First-principles data

1. Y3Sn3Ge (space group Cmcm): SG4 cell volume V 707.1 Å³, number of formula units Z 4, volume per atom 25.25 Å³
2. AgPdTe4 (space group P-3m1, #164): optB86b-vdW cell volume V (6 atoms) 152.2 Å³
3. Pb6CdSe7 (space group I4/mmm, #139): MACE-MPA-0 (machine-learned potential) cell volume V 822.7 Å³, number of atoms in the cell 28, volume per atom 29.38 Å³
4. ScGaN2 (space group R-3m, #166): PBEsol cell volume V (hexagonal axes) 123.6 Å³, number of atoms in the cell 12
5. SnGeS4 (space group Cmmm): MACE-MPA-0 (machine-learned potential) cell volume V 266.6 Å³, number of atoms in the cell 12
6. Ba2CuF6 (space group I4/mmm, #139): OFR2 cell volume V 260.9 Å³, number of formula units Z 2
7. Ga2B2As3Sb (space group R3m, #160): HSE06 cell volume V (hexagonal axes, Z = 3) 461.8 Å³, volume per atom 19.24 Å³
8. δ-AuSn (space group P63/mmc): PBEsol cell volume V (4 atoms) 90.10 Å³, volume per atom 22.53 Å³
9. Sc3Ga2Al3P8 (space group Cmm2): r2SCAN cell volume V 719.3 Å³, number of atoms in the cell 32
10. Lu4C3 (space group I-43d, #220): r2SCAN cell volume V 441.6 Å³, number of atoms in the cell 28
11. Na4CaOs3O12 (space group P-6, #174): r2SCAN cell volume V 244.4 Å³, number of atoms in the cell 20
12. PbCaTi2O6 (space group P4/mmm): PET-MAD-S 1.6 (machine-learned potential) cell volume V 117.7 Å³, number of atoms in the cell 10
13. C30H32N2O2 (space group P-1, #2): r2SCAN+D3(BJ) (remark: doubtful: two programs disagree under rVV10) cell volume V (66 atoms) 556.0 Å³
14. Sr2CaRuO6 (space group Fm-3m): r2SCAN cell volume V (40 atoms) 550.4 Å³, volume per atom 13.76 Å³
15. IrCo3Si4 (space group R3, #146): PBEsol cell volume V (hexagonal axes, 24 atoms) 271.6 Å³, volume per atom 11.32 Å³
16. InAlB2Sb4 (space group I-42m, #121): PBEsol cell volume V 389.2 Å³, number of formula units Z 2, volume per atom 24.32 Å³
17. Ca5Ag2 (space group C2/c, #15): r2SCAN cell volume V 933.2 Å³, number of atoms in the cell 28, volume per atom 33.33 Å³
18. YAlO2S (space group P4mm, #99): SevenNet-l3i5+D3(BJ) (machine-learned potential) cell volume V (Z = 1) 71.77 Å³
19. AgNi8In3 (space group R3m, #160): r2SCAN cell volume V (hexagonal axes, Z = 3) 479.8 Å³
20. SnSi3C2Ge2 (space group Pm, #6): PBE cell volume V (8 atoms) 130.0 Å³
21. TiGeO4 (space group Cmmm): rigid-ion Morse (force field) cell volume V (Z = 2) 119.1 Å³
22. CdSnCl6 (space group R-3, #148): r2SCAN+rVV10 cell volume V (hexagonal axes) 583.7 Å³, number of atoms in the cell 24
23. ThTlPb4 (space group P4/mmm, #123): r2SCAN+rVV10 cell volume V 355.3 Å³, number of atoms in the cell 12
24. wurtzite boron nitride: non-SCC DFTB (tight binding) cell volume V 25.48 Å³, number of atoms in the cell 4, volume per atom 6.370 Å³
25. Li3CaCrN3 (space group R-3, #148): r2SCAN cell volume V (hexagonal axes, 48 atoms) 517.9 Å³, volume per atom 10.79 Å³
26. CoAgAs4 (space group P21/c, #14): vdW-DF-cx cell volume V 215.2 Å³, number of atoms in the cell 12, volume per atom 17.93 Å³
27. CaGa2Se2Br2 (space group P3m1, #156): rev-vdW-DF2 cell volume V 194.4 Å³, number of formula units Z 1
28. MnPa2O6 (space group Immm): r2SCAN+U cell volume V 226.3 Å³, number of atoms in the cell 18
29. NbWCN (space group P3m1): PBEsol cell volume V 84.77 Å³, number of atoms in the cell 8
30. lutetium nickel borocarbide (space group I4/mmm, #139): r2SCAN cell volume V (Z = 2) 124.8 Å³
31. C54 TiSi2 (space group Fddd): AM05 cell volume V 329.8 Å³, number of formula units Z 8
32. TaWS4 (space group P1, #1): rVV10 cell volume V 115.0 Å³, number of formula units Z 1